Computed values

Q: What does DFT-r2SCAN give for orthorhombic GaPt3Ca3 (space group Cmcm, orthorhombic)?
A: The Pt 5d PDOS per atom integrated over occupied states is 9.3, the centroid of the occupied Pt 5d PDOS (E_F = 0) is -3.35 eV, the Ga 4s PDOS per atom integrated over occupied states is 1.5, the centroid of the occupied Ga 4s PDOS (E_F = 0) is -6.67 eV, the Ga 4p PDOS per atom integrated over occupied states is 2.4 and the centroid of the occupied Ga 4p PDOS (E_F = 0) is -3.36 eV.

Q: What does HISS+SOC give for a (100)-oriented surface of tetragonal Bi4Ni (space group P4/nbm, tetragonal) (9.7 Å thick)?
A: The N(E) within ~0.2 eV of E_F is 0.417 states/eV per atom.

Q: What does DFT-r2SCAN give for SrCuScSe3 (space group P21/m)?
A: The C46 is -0.5 GPa.

Q: What does r2SCAN+rVV10 give for BaCaAsI (space group R3m)?
A: The average Bader charge of Ba is 1.32 e, the average Bader charge of Ca is 1.46 e, the average Bader charge of As is -1.94 e and the average Bader charge of I is -0.84 e.

Task: estimate the r2SCAN+rVV10 result for CsCoZrSe3 (space group P21/m).
Answer: Co NQCC (absolute value) 25.5 MHz, highest-frequency Co NQR line 5.46 MHz, zz component of the Zr electric-field-gradient tensor in its principal axis system -2.22 ×10²¹ V/m², asymmetry parameter η of the Zr EFG tensor 0.37, Zr NQCC (absolute value) 9.46 MHz and highest-frequency Zr NQR line 2.77 MHz

Task: estimate the r2SCAN + SOC result for hole-type charge carriers in rhombohedral Lu2C3N6 (space group R-3c, rhombohedral).
Answer: Seebeck coefficient (1e+18 cm⁻³ doping, 900 K) 828 μV K⁻¹, Seebeck coefficient (1e+19 cm⁻³ doping, 900 K) 630 μV K⁻¹, Seebeck coefficient (1e+20 cm⁻³ doping, 900 K) 431 μV K⁻¹ and Seebeck coefficient (1e+21 cm⁻³ doping, 900 K) 233 μV K⁻¹

Q: What does DFT-r2SCAN give for Sr2LaRuO6 (space group P21/c)?
A: The La NQCC (absolute value) is 17.2 MHz, the highest-frequency La NQR line is 3.64 MHz, the zz component of the Ru electric-field-gradient tensor in its principal axis system is 1.01 ×10²¹ V/m², the asymmetry parameter η of the Ru EFG tensor is 0.68, the Ru NQCC (absolute value) is 11.3 MHz and the highest-frequency Ru NQR line is 3.15 MHz.

Task: estimate the DFT-HSE06 result for Na2NdBiTe4 (space group P2/m) (remark: 4f levels left out).
Answer: computed smallest direct band-gap energy E_g,dir 2.06 eV, bandgap calculated with spin–orbit coupling (SOC) 1.27 eV and computed lowest direct energy gap with spin–orbit effects 1.45 eV

Q: What does DFT-r2SCAN give for cubic GaNi2Sc (space group Fm-3m, cubic)?
A: The real part of the dielectric function at 633 nm is 0.01 and the dielectric loss factor ε″ at 633 nm wavelength is 15.

Task: estimate the TM result for tetragonal Pd4Co (space group I4/m, tetragonal) (FM).
Answer: net spin moment 0.68 Bohr magnetons per atom

Q: What does SevenNet-l3i5 (machine-learned potential) give for orthorhombic ordered Ge0.75Si0.25 (space group Pmma, orthorhombic)?
A: The formation energy from the elements is 0.00 eV/atom.

Task: estimate the r2SCAN+rVV10 result for cubic AuGeSb (space group P2_13, cubic) (remark: doubtful).
Answer: N(E) within ~0.4 eV of E_F 0.338 states/eV per atom

Q: What does DFT-r2SCAN give for Fe2IrB3 (space group R32)?
A: The ρ_calc is 10.40 g cm⁻³, the average distance from each atom to its closest neighbor is 2.040 Å, the unit cell dimension a is 4.805 Å, the lattice constant c is 8.057 Å and the average distance from the Ir site to its 6 nearest neighbors is 2.124 Å.

Q: What does r2SCAN+rVV10 give for rucklidgeite (Bi2PbTe4) (temperature: 300 K)?
A: The median mean free path Λ of thermal energy carriers is 20 nm, the median group velocity of heat-carrying phonons is 1.2 km s⁻¹ and the median τ of heat-carrying phonons is 18 ps.

Task: estimate the r2SCAN+rVV10 result for Si0.86Ge0.14O2 glass (remark: a learned potential made the glass; this method failed its lab check; its conductivities tend to be low).
Answer: k_AF (T = 100 K) 0.453 W/m·K, k_AF (T = 150 K) 0.615 W/m·K, k_AF (T = 200 K) 0.723 W/m·K, k_AF (T = 250 K) 0.800 W/m·K, k_AF (T = 400 K) 0.938 W/m·K and k_AF (T = 500 K) 0.988 W/m·K

Task: estimate the PBE0 result for the N_O-V_Al complex in θ-Al2O3 (space group C2/m, monoclinic) (remark: N_O–v_Al(-3) may not be converged; N_O–v_Al can rearrange into a lower defect; v_Al(-3) may not be converged).
Answer: binding energy of the complex (energy cost of separating the pair) for N_O[0] + V_Al[3-] ⇌ (N_O-V_Al)[3-] -0.03 eV

Task: estimate the DFT-r2SCAN result for tetragonal Ru4MnTi5 (space group P4/mmm, tetragonal).
Answer: maximum ρλ over the transport axes 26.9 ×10⁻¹⁶ Ω m² and transport spin polarisation 0.0 %

Q: What does DFT-r2SCAN give for rhombohedral Al4Ir3 (space group R-3m, rhombohedral)?
A: The v_F (rms) is 5.83 10⁵ m/s, the unscreened plasma frequency along a is 5.87 eV, the b-axis plasma frequency is 5.87 eV and the c-axis plasma energy ħω_p is 3.51 eV.

Q: What does DFT-PBEsol give for tetragonal Pd6IrCr (space group P4/mmm, tetragonal) (remark: doubtful)?
A: The bulk modulus B is 213 GPa.

Q: What does DFT-r2SCAN give for orthorhombic AuY2Ca (space group Cmcm, orthorhombic)?
A: The bulk modulus B is 41 GPa.

Task: estimate the PET-OMat-S (machine-learned potential) result for Al5Ga3P4As4 (space group P1).
Answer: formation energy from the elements -0.15 eV/atom

Task: estimate the rMS-RPBEl result for Mo_Nb in hexagonal Cu2Nb (space group P6/mmm, hexagonal) (on 1 of 12 sublattice sites).
Answer: N(E) within ~0.4 eV of E_F 0.373 states/eV per atom

Task: estimate the r2SCAN+D3(BJ)-ATM result for tetragonal Ag2SbAlSe4 (space group I-4, tetragonal).
Answer: average high-frequency dielectric constant 8.417 and n_∞ (orientational average) 2.901

Task: estimate the r2SCAN+rVV10 result for monoclinic C2H10N2O8P2Zn2 (space group C2/c, monoclinic).
Answer: C46 -2.5 GPa